- beta-GaSe in P63/mmc: PBE+D3(BJ) volume of the conventional unit cell 197.3 Å³, number of atoms in the cell 8
- lithium monoarsenide in P2_1/c: r²SCAN volume of the conventional unit cell 290.4 Å³, number of atoms in the cell 16
- LaIn2BiTe3S in Pm: r²SCAN volume of the conventional unit cell 278.4 Å³, number of formula units Z 1
- ZnSe in P6222: DFT-LDA volume of the conventional unit cell (Z = 3) 116.8 Å³
- Pb1 S1 Se1 Zn1 in R3m: GGA-PBE volume of the conventional unit cell (hexagonal axes) 351.2 Å³, number of atoms in the cell 12, volume per atom 29.27 Å³
- YZr5N6 in C2/m: r²SCAN volume of the conventional unit cell (Z = 2) 297.6 Å³, volume per atom 12.40 Å³
- Er1 Fe12 Nd1 P7 in P-6: GGA-PBE volume of the conventional unit cell 255.4 Å³, number of atoms in the cell 21
- Cd6 S1 Se5 in P-62m: r²SCAN volume of the conventional unit cell 274.8 Å³, number of formula units Z 1, volume per atom 22.90 Å³
- Ag1 Cu1 In2 Se4 in I-4: r2SCAN+rVV10 volume of the conventional unit cell 413.4 Å³, number of formula units Z 2
- Co3 Li1 O6 in C2/m: r2SCAN+U volume of the conventional unit cell 197.4 Å³, number of formula units Z 2
- Pb7 S5 Se2 in R-3m: PET-OMat-S (machine-learned potential) volume of the conventional unit cell (hexagonal axes, 42 atoms) 1171 Å³, volume per atom 27.88 Å³
- Ga6 P1 Sb1 Se4 in C2/m: GGA-PBEsol volume of the conventional unit cell (24 atoms) 490.9 Å³
- epsilon-indium(II) selenide in P-6m2: r2SCAN+D4 volume of the conventional unit cell 238.5 Å³, number of formula units Z 4
- BiAsTe3 in P21/m: r2SCAN+rVV10 volume of the conventional unit cell (Z = 2) 328.4 Å³
- Cd1 Ge2 O5 in P-1: MACE-MPA-0+D3(BJ) (machine-learned potential) volume of the conventional unit cell 183.8 Å³, number of atoms in the cell 16
- Se3 Sn3 Te1 in P2_1/m: DFT-LDA volume of the conventional unit cell 398.7 Å³, number of atoms in the cell 14